| compound | symmetry | system | theory | result |
|---|---|---|---|---|
| Sn$_{2}$Ru$_{3}$Ta$_{2}$ | R3m | - | r2SCAN | phonon free energy F$_{ph}$(50 K) 31 meV atom⁻¹; phonon free energy F$_{ph}$(100 K) 28 meV atom⁻¹; phonon free energy F$_{ph}$(200 K) 10 meV atom⁻¹; phonon free energy F$_{ph}$(298 K) -18 meV atom⁻¹; phonon free energy F$_{ph}$(600 K) -149 meV atom⁻¹; phonon free energy F$_{ph}$(1000 K) -382 meV atom⁻¹ |
| InTbSiO$_{5}$ | P2$_{1}$/c | - | r2SCAN | cell volume per atom 12.1 Å^3/atom |
| TiCaH$_{4}$ | R-3m | cell parameters taken from SrTiH$_{4}$ | PBEsol | average nearest-neighbor distance ⟨d$_{NN}$⟩ 2.030 Å; average Ca-site bond length (8 nearest neighbors) 2.322 Å |
| SnRhLa$_{3}$ | Pnma | - | r2SCAN, from the optical spectrum | ω$_{p}$,intra 1.62 eV |
| Cs2SrCoF6 | Fm-3m | - | r2SCAN+U | energy separation to the next valence band of the same spin 0.00 eV; depth of the opposite-spin valence-band top below the VBM 0.86 eV |
| AgMnIrCl6 | P-31c | - | r2SCAN+U | distance to the convex hull 15 meV atom⁻¹; mass per unit volume 4.63 g/cm³; formation energy per atom including spin-orbit coupling -0.990 eV per atom |
| Sm3AlC | Pm-3m | - | r2SCAN | color coordinate L* 75; CIELAB a* (+ red, − green) 3; b* -7; chroma in the CIE L*a*b* colour space 8 |
| TaZrAs | Pnma | - | r2SCAN | shear modulus G 94.4 GPa; Young's modulus 240 GPa; Poisson ratio 0.27; mass per unit volume 10.6 g/cm³; bulk modulus (K) 174 GPa; elastic anisotropy (universal index) 0.51 |